DFT results

* intermetallic Mg5IrAg (P4/mmm): r²SCAN DOS at the Fermi level 0.34 per eV per atom
* barium calcium germanide BaCaGe3 (Cmcm): r²SCAN magnitude of C_Q(Ca) 0.147 MHz, highest NQR transition frequency for Ca 0.031 MHz
* rhombohedral BaTiF6(11-20)/trigonal Ge2Sb2Te5(0001) interface: r2SCAN+rVV10 work of separation 0.19 J/m², shortest distance across the interface 3.07 Å, interface dipole Δ 0.08 eV
* AlB2P3 (P3m1), -1.5% axial strain in the [0001] direction: HSE06 calculated smallest direct gap 2.360 eV, strain-induced change in total energy 3.335 meV/atom, uniaxial stress σ (positive in tension) -4.960 GPa
* potassium ytterbium tungsten oxide KYbW2O8 (C2/c): r²SCAN Yb atomic magnetic moment μ(Yb) 0.96 μB
* BaLaAgS3 (Pnma), at 600 K: r2SCAN+rVV10 a-axis lattice thermal conductivity of a single 100 nm grain 0.62 W m-1 K-1, κ_L along b in a single 100 nm grain 1.1 W m-1 K-1, c-axis κ_ph within one 100 nm crystallite 0.53 W m-1 K-1
* intermetallic Mg2Pd9Cu (P4/mmm): r²SCAN modulus of rigidity (G) 45.0 GPa, Young's modulus E 123 GPa, Poisson's ratio 0.37, mass per unit volume 9.99 g/cc, bulk modulus under hydrostatic loading 154 GPa, A_U 1.3
* intermetallic ZrNiPtIn (F-43m): r²SCAN bulk modulus 164 GPa
* intermetallic ZrCoZn4 (Pmma): r²SCAN net magnetic moment μ 0.00 Bohr magnetons per atom
* Y2GaSi2 (Immm): r²SCAN (remark: metallic, and in good metals electrons carry most of the heat) electronic thermal conductivity κ_e at 300 K estimated using the Wiedemann-Franz law 27 W m-1 K-1, ratio of bulk to shear moduli (K/G) 1.60, longitudinal sound velocity 5.63 km s⁻¹, shear wave velocity 3.29 km s⁻¹, mean sound velocity v_m 3.65 km s⁻¹, Debye temperature 397 K, glass limit of κ_lat 0.91 W m-1 K-1
* zinc yttrium scandium carbide ZnY2ScC (P4/mmm): PBEsol bulk modulus 84 GPa
* Y2Ir4Ge3Si (P-4m2): r²SCAN bulk modulus 180 GPa
* In31.7Si6.9O61.4 glass: r2SCAN with HSE06's shift (remark: a learned potential made the glass) refractive index n at λ = 633 nm 2.001
* intermetallic LaCuAl2 (Cmcm): r²SCAN lightness in the CIE L*a*b* color space 76, redness (a*) 1, b* coordinate in CIELAB colour space -1, CIELAB chroma 2
* magnesium oxide MgO (R-3m): r²SCAN mean onsite force constant of the magnesium atoms 189 N/m, mean onsite force constant of the oxygen atoms 198 N/m
* copper tantalum fluoride CuTaF6 (R-3): r2SCAN + spin-orbit coupling (remark: The undoped crystal's own electrons and holes change the coefficient by 10 μV/K or more up to 10¹⁹ per cm³ at 900 K, and the second set's often at heavier doping and lower temperature too. Those values hang on the gap, and on giving electrons and holes the same relaxation time. r2SCAN usually makes a gap too narrow. HSE06 gives these bands a gap of 2.69 eV; The holes are so heavy that they may hop rather than move in bands, which the calculation assumes) undoped thermopower at 600 K with ∇T along a 147 uV/K, undoped thermopower at 900 K with ∇T along a 106 uV/K, intrinsic Seebeck coefficient along the c axis at 600 K 777 uV/K, intrinsic Seebeck coefficient along the c axis at 900 K 523 uV/K